Simulation summary

With r2SCAN, we obtain for BaPd5Ga2 [#71] an elastic constant (C44) of 29.8 GPa, an elastic constant (C55) of 57.5 GPa and an elastic constant (C66) of 36.0 GPa. With r2SCAN+U, we obtain for manganosite (MnO) an elastic constant (C11) of 236 GPa, an elastic constant (C12) of 124 GPa and an elastic constant (C44) of 77.8 GPa. As measured, it has a C11 of 223 GPa (rocksalt, 298 K), a C12 of 120 GPa (rocksalt, 298 K) and a C44 of 78.3 GPa (rocksalt, 296 K). Calculations on YPt3O6 [Cmmm] with r2SCAN yield a formation energy of -1.38 eV per atom. With r2SCAN, we obtain for HfTiSi [#129] a magnetic moment of 0.00 μB per atom. Calculations on Li2Ca5F12 [#12] with r2SCAN yield an electron density of states mass of 0.63 m_e, an effective density of conduction states at 300 K of 1.3e+19 per cm³, a distance to the next conduction band of 1.01 eV, a hole mass of 4.7 m_e, a hole density of states mass of 14 m_e and an effective density of valence states at 300 K of 1.3e+21 per cm³. Calculations on Hf2Ta2Ru [#139] with r2SCAN yield a colour CIELAB (L*) of 78, a colour CIELAB (a*) of -2, a colour CIELAB (b*) of 2 and a colour CIELAB (C*) of 2. With r2SCAN+rVV10, we obtain for ordered LaSb0.25As0.75 [#47] a permittivity at 633 nm (ε1) of 7.9 and a permittivity at 633 nm (ε2) of 8.5. With PBEsol, we obtain for ordered Mg0.25Zn0.75Pt [#139] a reflectance at 589 nm of 56.62 %, a refractive index at 589 nm of 2.356, an extinction coefficient at 589 nm of 3.235, a refractive index at 193 nm of 1.562 and an extinction coefficient at 193 nm of 1.859. With r2SCAN shifted to the HSE06 gap, we obtain for ThTa2O7 [#12] a refractive index at long wavelengths of 2.14, an electronic permittivity of 4.60, a refractive index at 589 nm of 2.19, a birefringence at long wavelengths of 0.097, a birefringence at 589 nm of 0.112 and a Abbe number of 35. Calculations on Rb vacancy in RbOH·H2O [Cmc21] (in the growth that favours it most) with r2SCAN with HSE06 band edges (remark: further charges may be stable) yield a formation energy with Fermi level in mid gap of 0.76 eV. Calculations on Hg4Fe2In3Cr3O16 [#166] with r2SCAN+U yield a volume of 12.8 Å³ per atom. With r2SCAN+rVV10, we obtain for Sr2InBi2 [#36] a mean interband ε2 from 800 to 2500 nm of 5.8. Calculations on ScGeSbTe4 [#160] with rVV10 yield a lowest optical phonon at the zone centre (negative if imaginary) of 33.16 cm⁻¹. Calculations on C10H20CuN2O4 [#1] with r2SCAN+rVV10 yield a hole mass (at 19° from [1−10]) of 4.8 m_e and a hole mass (at 19° from a) of 20 m_e. With r2SCAN+rVV10, we obtain for amorphous Al0.52Ca0.35Si0.13O1.39 (remark: a learned potential made the glass) a harmonic heat capacity (100 K) of 0.277 J/(g K), a harmonic heat capacity (150 K) of 0.439 J/(g K), a harmonic heat capacity (200 K) of 0.571 J/(g K), a harmonic heat capacity (250 K) of 0.675 J/(g K), a harmonic heat capacity (300 K) of 0.756 J/(g K) and a harmonic heat capacity (400 K) of 0.868 J/(g K). Calculations on Li4Dy3TmS8 [#166] with r2SCAN yield an electron density of states mass of 0.84 m_e, an effective density of conduction states at 300 K of 1.9e+19 per cm³, a distance to the next conduction band of 0.02 eV, a hole mass of 0.96 m_e, a hole density of states mass of 2.8 m_e and an effective density of valence states at 300 K of 1.2e+20 per cm³. With r2SCAN + spin-orbit coupling, we obtain for holes in ordered CdSe0.25S0.75 [#31] a highest power factor over relaxation time (300 K) of 9.9 ×10¹⁰ W/(m K² s), a highest power factor over relaxation time (600 K) of 28 ×10¹⁰ W/(m K² s) and a highest power factor over relaxation time (900 K) of 44 ×10¹⁰ W/(m K² s). With TASK, we obtain for Pb3HgS2Se2 [#160] a hole mass (harmonic mean over directions) of 0.713 m_e. Calculations on Li_Mg in Mg3TeO6 [#148] with r2SCAN with HSE06 band edges yield an emission width at 300 K (electron capture at charge 0) of 0.75 eV. Calculations on LiCaCu3Ru3O12 [#148] with r2SCAN+U yield a largest atomic moment of 1.31 μB and a magnetisation of 0.34 T. Calculations on Gd2TiO5 [#14] with r2SCAN yield a nearest neighbours (Ti–O) of 1.78 Å and a nearest neighbours (Gd–O) of 2.27 Å. Calculations on V_Rh^× in a sheet of RhPoBr (supercell of 36 atoms) with LDA yield a net spin moment of the cell of 0.999 μB and a largest spin moment on one atom of 0.382 μB. Calculations on Y2W3Si4 [#14] with r2SCAN yield an interband ε2 (3 eV) of 15 and an interband ε2 (5 eV) of 11. With r2SCAN, we obtain for Hf2CoRh [#123] a reflectance (450 nm) of 40 %, a reflectance (550 nm) of 44 %, a reflectance (633 nm) of 43 % and a reflectance (650 nm) of 43 %.